{"formula": "gallium phosphide", "case": "phosphorus monovacancy neighboring the hydrogen interstitial", "xc": "HSE", "remark": "v_P–H_i(-2) can rearrange into a lower defect; v_P–H_i can rearrange into a lower defect", "(-2/-1) charge transition level above the VBM [eV]": 1.68, "(-2/-1) charge transition level below the CBM [eV]": 0.56}
{"formula": "ZnAl2O4 spinel", "sg": "Fd-3m", "case": "interstitial Al", "xc": "r2SCAN with HSE06 band edges", "(0/+1) charge transition level above the VBM [eV]": 5.92, "(0/+1) charge transition level below the CBM [eV]": 0.07}
{"formula": "barium sulfate", "sg": "Pnma, No. 62", "case": "barium-site strontium", "xc": "r2SCAN with HSE06 band edges", "(-2/0) charge transition level above the VBM [eV]": 6.24, "(-2/0) charge transition level below the CBM [eV]": 1.88}
{"formula": "melt-quenched amorphous Al–Si–O (25 at.% Al, 12.5 at.% Si and 62.5 at.% O)", "case": "oxygen-site nitrogen, site-to-site average", "xc": "r²SCAN", "remark": "the same calculation in HSE06 failed its lab check; a learned potential made the glass", "(0/+1) charge transition level above the VBM [eV]": 0.28, "(-1/0) charge transition level above the VBM [eV]": 1.61, "(-1/+1) charge transition level above the VBM [eV]": 0.95}
{"formula": "AgGa3As2Se2", "sg": "P-4m2, No. 115", "case": "silver-site neodymium", "xc": "r2SCAN with HSE06 band edges", "remark": "further charges may be stable; 4f levels left out", "(+1/+2) charge transition level above the VBM [eV]": 0.91, "(+1/+2) charge transition level below the CBM [eV]": 0.04, "(0/+1) charge transition level above the VBM [eV]": 0.93, "(0/+1) charge transition level below the CBM [eV]": 0.01}
{"formula": "4H-silicon carbide", "case": "silicon-site phosphorus neighboring the fluorine interstitial", "xc": "r²SCAN", "(0/+2) charge transition level above the VBM [eV]": 0.11}
{"formula": "CdSnAsP", "sg": "I2_12_12_1, No. 24", "case": "tin-site antimony", "xc": "HSE", "(0/+1) charge transition level above the VBM [eV]": 0.75, "(0/+1) charge transition level below the CBM [eV]": 0.00}
{"formula": "β-gallium oxide", "case": "oxygen-site carbon neighboring gallium-site calcium", "xc": "HSE", "(-2/0) charge transition level above the VBM [eV]": 3.68, "(-2/0) charge transition level below the CBM [eV]": 0.50}